formula; symmetry; theory; result
GaN(10-10) with a ZrIr2 overlayer; -; DFT-r2SCAN; interfacial energy per unit area (γ_int) 1.22 J/m²
C18H20N2S2; P-1; r2SCAN+rVV10; "mh* (30° from a*) 1.7 m₀; hole effective mass mh* at 24° from [010] 2.5 m₀; hole effective mass at 11° from [1−11] 5.5 m₀"
AgZn2GaSe4; I-42m; DFT-HSE06; calculated lowest direct bandgap 1.84 eV
Ca3Rh3Zn; Cmcm; DFT-r2SCAN; "unscreened Drude plasma energy 2.69 eV; minimum Drude plasma frequency over polarization directions 1.85 eV; energy of the lowest-lying plasmon 9.86 eV; plasmonic quality factor −ε1/ε2 at 633 nm 0.09; total solar absorptance of an opaque surface 45 %; visible light transmittance of a 10 nm film 27 %"